Computed values

Calculations on Rb2AgNbO4 [I-4] with r²SCAN yield a computed band gap of 2.6 eV. With r2SCAN with HSE06 band edges, we obtain for the S vacancy in trigonal SrMg2S3 [P-3m1, trigonal] (1b position, fractional coordinates 0, 0, 0.5, optimal growth conditions for forming the defect) (remark: further charges may be stable) a formation energy with Fermi level in mid gap of -0.21 eV. With r²SCAN, we obtain for monoclinic bismuthyl fluoride [P2_1/c, monoclinic] a field gradient Vzz (Bi) of -41.7 ×10²¹ V/m², a field gradient's asymmetry (Bi) of 0.27, a quadrupole coupling size (Bi) of 426 MHz, a highest NQR line (Bi) of 70.5 MHz, a field gradient Vzz (O) of -6.35 ×10²¹ V/m² and a field gradient's asymmetry (O) of 0.11. With r2SCAN+rVV10, we obtain for hexagonal Nd5CuBi3 [P6_3/mcm, hexagonal] a resistivity times mean free path along worst axis of 55.3 ×10⁻¹⁶ Ω m² and a spin polarisation of current of -4 %. With r2SCAN+rVV10, we obtain for monoclinic C7H5N3S2 [P2_1/c, monoclinic] a nearest neighbours (H–N) of 1.07 Å, a nearest neighbours (C–H) of 1.08 Å, a nearest neighbours (C–N) of 1.30 Å, a nearest neighbours (C–C) of 1.38 Å and a nearest neighbours (C–S) of 1.66 Å. Calculations on orthorhombic MgZnS2 [Pna2_1, orthorhombic] with r2SCAN+rVV10 yield a density of 3.06 g/cm³, an energy above competing phases of 37 meV/atom and a cohesive energy of 3.70 eV/atom. Calculations on triclinic Ag2HgF6 [P-1, triclinic] with r2SCAN+rVV10 yield a formation energy of -1.4 eV/atom. Calculations on Ac3AsSe2 [Immm] with r²SCAN yield a phonon-limited resistivity at 300 K along the best direction in r2SCAN of 18.33 μΩ cm, a ratio of the highest to the lowest resistivity by direction in r2SCAN of 1.12, a phonon-limited resistivity at 77 K by Ziman's formula in r2SCAN of 3.99 μΩ cm, a rise of the phonon-limited resistivity with temperature at 300 K in r2SCAN of 0.346 % per K, a Drude lifetime of the electrons at 300 K of 11.2 fs and a plasma energy in r2SCAN of 4.72 eV. With r²SCAN, we obtain for ZnInGaO4 [R3m] a highest phonon frequency of 672 cm-1, a highest longitudinal phonon frequency at gamma of 664 cm-1, a mean phonon frequency of 345 cm-1, a Debye temperature of the mean phonon frequency of 662 K, a widest phonon gap of 0 cm-1 and a zero point energy of 64.2 meV/atom. Calculations on hexagonal Cr4GeC2As [P-6m2, hexagonal] with r²SCAN yield a log moment slope with log volume of 1.61 and a hydrostatic bulk modulus of 131 GPa. Calculations on Ca2TaWN5 [Cmc21] with r²SCAN yield a largest shear thickness coupling k2 of 4.0 %, a largest clamped film e31f of 0.89 C/m² and a largest harvesting figure of 5.3 GPa. Calculations on monoclinic In2Ge2ScGaTe6 [C2, monoclinic] with TM yield a density of states within about 0.4 eV of the Fermi level of 0.311 states/eV per atom. Calculations on a film of tetragonal PbTiO3(100) on tetragonal Pb2ZrTiO6(110) [perovskite (100)] with r2SCAN+rVV10 yield a work of separation of 2.43 J/m², a shortest distance across of 2.00 Å and an interface dipole of 0.30 eV. Calculations on the (101) surface of LiPrSb [Pnma] with r²SCAN yield a work function of 3.3 eV. With r²SCAN, we obtain for orthorhombic Y2Ga [Pnma, orthorhombic] a density of 5.12 g/cm³. With GGA-PBEsol, we obtain for SnHgSe2 [I-42d] a density of 6.019 g/cm³, a mean distance to the nearest neighbour of 2.730 Å, a lattice constant a of 6.491 Å, a lattice constant c of 12.50 Å and a mean distance from the Sn site to its 4 nearest neighbours of 2.880 Å. Calculations on a vacancy of Si next to a vacancy of Si in zinc-blende SiGe [F-43m] (an ordered alloy) with HSE (remark: v_Si–v_Si(+1) can rearrange into a lower defect; v_Si–v_Si(0) can rearrange into a lower defect; v_Si–v_Si can rearrange into a lower defect) yield a transition level above valence band (+1/0) of 0.14 eV and a transition level below conduction band (+1/0) of 0.96 eV. Calculations on monoclinic Mg3Hf2NbN6 [C2/m, monoclinic] with r²SCAN yield a plasma frequency of 3.09 eV, a rms Fermi velocity of 4.96 ×10⁵ m/s, a resistivity times mean free path of 26.7 ×10⁻¹⁶ Ω m², a lowest plasma frequency of 2.19 eV, a highest plasma frequency of 4.01 eV and a resistivity times mean free path along best axis of 16.7 ×10⁻¹⁶ Ω m². Calculations on La4PN2Te2 [C2/m] with r2SCAN+rVV10 yield a field gradient Vzz (P) of 10.8 ×10²¹ V/m², a field gradient's asymmetry (P) of 0.16, a field gradient Vzz (N) of -1.26 ×10²¹ V/m², a field gradient's asymmetry (N) of 0.96, a quadrupole coupling size (N) of 0.621 MHz and a highest NQR line (N) of 0.614 MHz. Calculations on orthorhombic lithium manganese(II) phosphate [Cmcm, orthorhombic] with r2SCAN+U yield an elastic constant (C11) of 217 GPa, an elastic constant (C12) of 65.2 GPa, an elastic constant (C13) of 73.6 GPa, an elastic constant (C22) of 216 GPa, an elastic constant (C23) of 73.3 GPa and an elastic constant (C33) of 171 GPa. With r2SCAN+rVV10, we obtain for monoclinic Cs2LiCu2Br6 [C2/m, monoclinic] a magnetisation of 0.035 T and a spin polarisation at Fermi level of -100 %. With r2SCAN+U and HSE06, we obtain for cubic Tm2Mn2O7 [Fd-3m, cubic] a static dielectric constant of 19. With r2SCAN+rVV10, we obtain for Ge-Te-As-P glass (30 at.% Te, 27 at.% As and 7 at.% P, balance Ge) (remark: a learned potential made the glass; this method failed its lab check; its conductivities tend to be low) a Allen-Feldman thermal conductivity at 300 K of 0.163 W/(m K) and a thermal diffusivity at 300 K of 0.116 mm²/s. Calculations on tetragonal NbW5Mo2 [P4_2/mmc, tetragonal] with GGA-PBEsol yield a formation energy of 0.0 eV/atom. Calculations on orthorhombic TiTa3Ru4 [Pmmm, orthorhombic] with r²SCAN yield a density of 13.4 g/cm³. Calculations on monoclinic Pt2SeS3 [C2/m, monoclinic] with r2SCAN+rVV10 yield a hole density of states mass of 3.5 m_e, an effective density of valence states at 300 K of 1.6e+20 per cm³ and a distance to the next valence band of 0.09 eV. With MACE-MPA-0 (machine-learned potential), we obtain for MnCoIrSn [Pmmm] (remark: without LO-TO splitting) a highest zone-center phonon of 234 cm-1. With r²SCAN, we obtain for monoclinic Hf2Co4Ga3 [C2/m, monoclinic] a bulk modulus of 149 GPa. Calculations on a Mg-for-Si substitution in tetragonal ditantalum silicide [I4/mcm, tetragonal] (1 in every 8 substituted) with HSE yield a density of states within about 0.4 eV of the Fermi level of 0.448 states/eV per atom. Calculations on hexagonal gallium monosulfide (+3.6% [1-100]/[0001] shear strain) with DFT-LDA yield an energy relative to the unstrained cell of 0.985 meV/atom and a shear stress of 0.398 GPa. Calculations on tetragonal Na3Tl5 [I4/mmm, tetragonal] with r²SCAN yield a volume of 28 Å³/atom. Calculations on MgZrZn3 [Cmcm] with r²SCAN yield a permittivity at 633 nm (ε1) of -3.8 and a permittivity at 633 nm (ε2) of 23.